With r²SCAN+rVV10, we obtain for ZnGaSi2P4 (space group P21/m) a unit cell volume (Z = 4) of 625.0 Å³ and a volume per atom of 19.53 Å³. Calculations on hexagonal diamond Sn (space group P63/mmc) with MACE-MPA-0 (machine-learned potential) yield a unit cell volume (4 atoms) of 142.3 Å³. Calculations on Sr4Bi2PN (space group Amm2) with r2SCAN yield a unit cell volume of 494.8 Å³ and a number of formula units Z of 2. With AM05, we obtain for delta′-NbN (space group P63/mmc) a unit cell volume (Z = 2) of 41.61 Å³. Calculations on W3Ru (space group Immm) with MS-PBEl yield a unit cell volume of 122.7 Å³, a number of atoms in the cell of 8 and a volume per atom of 15.33 Å³. With OFR2, we obtain for 2H delafossite AgAlO2 a unit cell volume (8 atoms) of 87.69 Å³. With MACE-MPA-0+D3(BJ) (machine-learned potential), we obtain for SnGeSi4O12 (space group C2) a unit cell volume of 488.1 Å³ and a number of atoms in the cell of 36. Calculations on Tl2BrCl (space group Fm-3m) with r2SCAN yield a unit cell volume of 482.2 Å³ and a number of atoms in the cell of 16. Calculations on TlSbBr6 (space group C2/m) with PBEsol yield a unit cell volume of 587.9 Å³ and a number of atoms in the cell of 16. With r²SCAN+rVV10, we obtain for SbSe2 (space group C2/m) a unit cell volume of 658.6 Å³, a number of atoms in the cell of 24 and a volume per atom of 27.44 Å³. With r2SCAN, we obtain for ZrAuLi2 (space group Pmm2) a unit cell volume of 73.26 Å³ and a number of atoms in the cell of 4. Calculations on Mg2SnGeP4 (space group I-4) with PBEsol yield a unit cell volume of 373.9 Å³ and a number of formula units Z of 2. With PBE, we obtain for β-PbF2 a unit cell volume of 215.3 Å³ and a number of atoms in the cell of 12. With MACE-MPA-0 (machine-learned potential), we obtain for PdSe2F (space group C2221) a unit cell volume (16 atoms) of 320.5 Å³ and a volume per atom of 20.03 Å³. With r²SCAN+D3(BJ), we obtain for BiSbS3 (space group C2/m) a unit cell volume of 508.9 Å³ and a number of formula units Z of 4. Calculations on In4N2PSb (space group P3m1) with CHGNet 0.3.0 (machine-learned potential) (remark: doubtful: it relaxed to a cell whose proportions differ from the given one's by over 8%) yield a unit cell volume (Z = 1) of 176.7 Å³. With HSE06+D3, we obtain for In2SbAs (space group I-42d) a unit cell volume of 483.4 Å³, a number of formula units Z of 4 and a volume per atom of 30.21 Å³. Calculations on NiAs-type IrSn with r2SCAN yield a unit cell volume (Z = 2) of 77.64 Å³. With vdW-DF-cx, we obtain for CeRh3 (space group Pm-3m) a unit cell volume of 64.44 Å³ and a number of atoms in the cell of 4. With r²SCAN+D3(BJ), we obtain for ordered Zr0.5Ti0.5PtSi (space group P-4m2) a unit cell volume of 106.1 Å³, a number of atoms in the cell of 6 and a volume per atom of 17.68 Å³. With revPBE, we obtain for Ba2TiPbO6 (space group P4/mmm) a unit cell volume (Z = 1) of 152.1 Å³. Calculations on BaCoTeO6 (space group P312) with r²SCAN+U yield a unit cell volume (9 atoms) of 129.6 Å³ and a volume per atom of 14.40 Å³. Calculations on LiPt3B (space group P-62m) with PBE yield a unit cell volume (15 atoms) of 210.8 Å³. With r2SCAN, we obtain for Sc3Zr5N8 (space group R-3m) a unit cell volume (hexagonal axes, 48 atoms) of 565.9 Å³. Calculations on CaPbSnTe3 (space group Imm2) with r²SCAN+rVV10 yield a unit cell volume of 394.6 Å³, a number of formula units Z of 2 and a volume per atom of 32.88 Å³. Calculations on Bi3InO6 (space group R-3) with HSE06 yield a unit cell volume (hexagonal axes) of 1000 Å³, a number of atoms in the cell of 60 and a volume per atom of 16.67 Å³. Calculations on NaCaTeI (space group R3m) with PBEsol yield a unit cell volume (hexagonal axes, Z = 3) of 394.9 Å³. With HSE06, we obtain for Mg3UN4 (space group P2/c) a unit cell volume (Z = 2) of 183.8 Å³ and a volume per atom of 11.49 Å³. With HSE06, we obtain for MgTaRu2 (space group Fm-3m) a unit cell volume (16 atoms) of 238.6 Å³. Calculations on GaSe (space group C2/m) with optB86b-vdW yield a unit cell volume (8 atoms) of 197.4 Å³. Calculations on Cd4Al2AsPN8 (space group Pm) with PBEsol yield a unit cell volume of 198.2 Å³ and a number of atoms in the cell of 16. With PET-OMAD-S (machine-learned potential), we obtain for K2C4N4IBr (space group C2/m) a unit cell volume (24 atoms) of 605.7 Å³.